First-principles data

| Formula | Space group | Functional | Result |
|---|---|---|---|
| Al₃NbO₇ | Cmcm, No. 63 | B3LYP | unit-cell volume (Z = 4) 558.5 Å³ |
| MnNiF₆ | R3̄, No. 148 | vdW-DF2 | unit cell volume (hexagonal axes) 289.1 Å³; number of atoms in the cell 24 |
| BaPt₂Al₃ | Cmcm, No. 63 | r2SCAN meta-GGA | unit cell volume (24 atoms) 481.2 Å³; volume per atom 20.05 Å³ |
| Mg₂VI₆ | C2/m, No. 12 | r2SCAN+rVV10 | conventional cell volume (Z = 2) 605.5 Å³ |
| CaF2-type NiSi₂ | - | DFT (PBEsol) | volume of the conventional unit cell 158.0 Å³; number of formula units Z 4 |
| fcc Cd | - | r2SCAN meta-GGA | unit cell volume 86.84 Å³; number of atoms in the cell 4; volume per atom 21.71 Å³ |
| Rb₂NaCdF₆ | Fm3̄m, No. 225 | PET-MAD-S 1.6 (machine-learned potential) | volume of the unit cell (40 atoms) 653.9 Å³ |
| PtCu₃Al | R3m, No. 160 | PET-OMat-S (machine-learned potential) | unit-cell volume (hexagonal axes, 15 atoms) 200.5 Å³ |
| rock-salt LiCl | Fm3̄m, No. 225 | DFT (PBEsol) | unit cell volume 131.8 Å³; number of atoms in the cell 8 |
| ordered InSe₂.₅S₀.₅ | P1, No. 1 | HSE06+D3(BJ) | unit cell volume (8 atoms) 211.6 Å³; volume per atom 26.45 Å³ |
| Mg₃S₂Se | Cc, No. 9 | SCAN+rVV10 | unit cell volume (Z = 4) 562.7 Å³; volume per atom 23.44 Å³ |
| TlLuOS | R-3m | r2SCAN+rVV10 | unit cell volume (hexagonal axes, 24 atoms) 486.7 Å³; volume per atom 20.28 Å³ |
| Ca₃Mg₃In₂Ga | P6̄2m, No. 189 | r2SCAN meta-GGA | unit cell volume (9 atoms) 236.8 Å³; volume per atom 26.31 Å³ |
| Nd₃Ta₂N₆ | I4/mmm, No. 139 | DFT (PBE) | unit cell volume 326.5 Å³; number of atoms in the cell 22 |
| Cu₂S | Pn3̄m, No. 224 | DFT (PBEsol) | volume of the unit cell (6 atoms) 115.7 Å³; volume per atom 19.28 Å³ |
| Ba₂CaRuSe₆ | I4/m, No. 87 | DFT (PBEsol) | cell volume (Z = 2) 535.4 Å³ |
| Ag₅CuGe₂ | Pm, No. 6 | PET-MAD-S 1.6 (machine-learned potential) | conventional cell volume 132.7 Å³; number of formula units Z 1 |
| PbHgSe₂ | P4/mmm, No. 123 | MACE-MPA-0 (machine-learned potential) | unit-cell volume (8 atoms) 223.4 Å³ |
| Sn₇Pb₂Si₅ | R3m, No. 160 | r2SCAN meta-GGA | unit-cell volume (hexagonal axes) 1267 Å³; number of formula units Z 3 |
| BaCaCu4Si4 | Cmmm | HSE06 hybrid DFT | unit cell volume (20 atoms) 354.9 Å³ |
| Ta₃VNb₂Ru₂ | Fmmm, No. 69 | DFT (PBEsol) | volume of the unit cell 506.4 Å³; number of formula units Z 4 |
| YSc2In2N5 | Imm2 | MACE-MPA-0 (machine-learned potential) | conventional cell volume 255.0 Å³; number of formula units Z 2; volume per atom 12.75 Å³ |
| YCdCu | I4mm, No. 107 | r2SCAN+SOC | unit cell volume (Z = 2) 124.0 Å³; volume per atom 20.66 Å³ |
| SnZn₄S₃Se₂ | Imm2, No. 44 | DFT (PBEsol) | conventional cell volume 453.0 Å³; number of formula units Z 2; volume per atom 22.65 Å³ |